{"formula": "Fe₂RuIr₆", "sg": "#2", "xc": "r2SCAN", "unit-cell volume [Å³]": 123.6, "number of formula units Z": 1}
{"formula": "Zr₂TeSe", "sg": "#26", "xc": "r2SCAN", "unit-cell volume [Å³]": 183.3, "number of formula units Z": 2}
{"formula": "LaAl₃", "sg": "#221", "xc": "r2SCAN", "unit-cell volume (4 atoms) [Å³]": 87.52}
{"formula": "Rb₃Sc₃UTe₈", "sg": "#166", "xc": "r2SCAN+rVV10", "unit-cell volume (hexagonal axes) [Å³]": 1619, "number of formula units Z": 3, "volume per atom [Å³]": 35.97}
{"formula": "Ca₂AgAuP₂", "sg": "#12", "xc": "HISS", "unit-cell volume [Å³]": 501.1, "number of atoms in the cell": 24}
{"formula": "Ge₃Si₇", "sg": "#160", "xc": "PBE", "unit-cell volume (hexagonal axes) [Å³]": 638.8, "number of formula units Z": 3}
{"formula": "Cu₂O", "sg": "#224", "xc": "PET-MAD-S 1.6 (machine-learned potential)", "unit-cell volume [Å³]": 76.31, "number of atoms in the cell": 6, "volume per atom [Å³]": 12.72}
{"formula": "BaSrMgS₂Br₂", "sg": "#63", "xc": "PET-MAD-S 1.6 (machine-learned potential)", "unit-cell volume (Z = 4) [Å³]": 791.1, "volume per atom [Å³]": 28.25}
{"formula": "HgMgC₄N₄S₄", "sg": "#82", "xc": "vdW-DF3-opt1", "remark": "doubtful: it relaxed to a cell whose proportions differ from the given one's by over 8%", "unit-cell volume (28 atoms) [Å³]": 512.8, "volume per atom [Å³]": 18.32}
{"formula": "Zr₂TlN", "sg": "#194", "xc": "r2SCAN", "unit-cell volume (Z = 2) [Å³]": 141.4, "volume per atom [Å³]": 17.68}
{"formula": "Au₂InGa₂", "sg": "#194", "xc": "r2SCAN", "unit-cell volume (Z = 2) [Å³]": 202.2, "volume per atom [Å³]": 20.22}
{"formula": "Ta3N5", "sg": "Cmcm", "xc": "r2SCAN+rVV10", "unit-cell volume (Z = 4) [Å³]": 407.0}
{"formula": "Fe₃In₂", "sg": "#166", "xc": "MACE-MPA-0 (machine-learned potential)", "unit-cell volume (hexagonal axes, Z = 6) [Å³]": 490.7}
{"formula": "SrCuAsF₇", "sg": "#14", "xc": "r2SCAN", "unit-cell volume [Å³]": 1259, "number of formula units Z": 8, "volume per atom [Å³]": 15.74}
{"formula": "Rb2PtC6N6", "sg": "P-31m", "xc": "r2SCAN", "unit-cell volume (Z = 1) [Å³]": 351.7}
{"formula": "Ta₂W₂Mo₃", "sg": "#12", "xc": "PET-OMAD-S (machine-learned potential)", "unit-cell volume [Å³]": 224.2, "number of atoms in the cell": 14}
{"formula": "In₂Al₅P₃As₄", "sg": "#160", "xc": "GFN1-xTB (tight binding)", "unit-cell volume (hexagonal axes) [Å³]": 959.3, "number of atoms in the cell": 42}
{"formula": "delafossite CuAlO₂", "sg": "#166", "xc": "rigid-ion Morse (force field)", "unit-cell volume (hexagonal axes) [Å³]": 118.1, "number of formula units Z": 3}
{"formula": "KF", "sg": "Fm-3m", "xc": "r2SCAN+rVV10", "unit-cell volume (Z = 4) [Å³]": 147.2}
{"formula": "MnN", "sg": "#225", "xc": "PBEsol", "remark": "not the ground state", "unit-cell volume [Å³]": 66.38, "number of atoms in the cell": 8}
{"formula": "SrMg2Sb2", "sg": "I4/mmm", "xc": "PBEsol", "unit-cell volume [Å³]": 285.6, "number of atoms in the cell": 10}
{"formula": "NbRuZn₄", "sg": "#216", "xc": "r2SCAN", "unit-cell volume [Å³]": 330.7, "number of formula units Z": 4, "volume per atom [Å³]": 13.78}
{"formula": "fergusonite LaNbO₄", "xc": "LDA", "unit-cell volume [Å³]": 316.3, "number of formula units Z": 4}
{"formula": "Na2ZnS2", "sg": "I-42d", "xc": "r2SCAN+rVV10", "unit-cell volume (Z = 4) [Å³]": 397.4, "volume per atom [Å³]": 19.87}
{"formula": "TlAgS", "sg": "#62", "xc": "HSE06+D3", "unit-cell volume [Å³]": 256.8, "number of formula units Z": 4}
{"formula": "Bi₄PO₄I", "sg": "#12", "xc": "MACE-MPA-0 (machine-learned potential)", "unit-cell volume (Z = 2) [Å³]": 428.7}
{"formula": "NaCuSnTe₂", "sg": "#62", "xc": "r2SCAN+rVV10", "unit-cell volume (20 atoms) [Å³]": 524.4, "volume per atom [Å³]": 26.22}
{"formula": "TiSn3SSe7", "sg": "P3m1", "xc": "r2SCAN+D3(BJ)", "unit-cell volume [Å³]": 298.2, "number of formula units Z": 1}
{"formula": "Ca₂Cd₂P₂Se", "sg": "#166", "xc": "r2SCAN", "unit-cell volume (hexagonal axes, Z = 3) [Å³]": 494.1}
{"formula": "Hg2TeS", "sg": "Cm", "xc": "PBEsol", "unit-cell volume [Å³]": 714.2, "number of atoms in the cell": 24}
{"formula": "AuInSnO₄", "sg": "#26", "xc": "r2SCAN", "unit-cell volume (14 atoms) [Å³]": 185.2}
{"formula": "Li2CO3", "sg": "P63/mmc", "xc": "PET-OMAD-S+D3(BJ) (machine-learned potential)", "unit-cell volume [Å³]": 110.1, "number of formula units Z": 2}